First-principles data

Q: What does DFT-PBEsol give for BaSiS3 (C2/m)?
A: The cell volume is 485.2 Å³ and the number of atoms in the cell is 20.